r²SCAN gives Ag2La2Sr2Se3S3 in Cm, monoclinic a volume of the conventional unit cell (24 atoms) of 639.4 Å³.
SCAN gives Ag2Lu in I4/mmm, tetragonal a volume of the conventional unit cell (6 atoms) of 117.8 Å³ and a volume per atom of 19.64 Å³.
r²SCAN predicts that Mg2Zn3Si2O8(O2) in C2221 has a volume of the conventional unit cell (68 atoms) of 843.2 Å³.
r²SCAN predicts that half-Heusler LiMgP in F-43m has a volume of the conventional unit cell (Z = 4) of 214.8 Å³.